DFT results

r²SCAN+rVV10 predicts that Rb2Np2PuSe6 [C2/m, monoclinic] has a net magnetic moment of 0.00 μB per atom.
ensemble Monte Carlo (on r²SCAN's valleys corrected by HSE06) predicts that MgGa2SnN4 [Pmn2_1, orthorhombic] (bands: hse06, direction: fastest, kelvin: 300, field: 300, length: 50) has a mean velocity of electrons over their first 50 nm at 300 kV/cm of 3.88 10⁷ cm/s and an electron mobility along the field by Monte Carlo of 2100 cm²/(V s).
r²SCAN and r²SCAN+rVV10 predicts that ordered ZnTe0.5Se0.5 [Cm, monoclinic] has a static dielectric constant of 10.0.
HSE06 hybrid DFT gives TaWCu2 [Pm, monoclinic] a density of states within about 0.2 eV of the Fermi level of 0.425 states/eV per atom, a mean Fermi velocity of 4.626 10⁵ m/s, a shear modulus (Hill average) of 48.33 GPa, a Young's modulus (Hill average) of 133.9 GPa, a Poisson's ratio (Hill average) of 0.386 and a longitudinal speed of sound in a polycrystal of 4.280 km/s.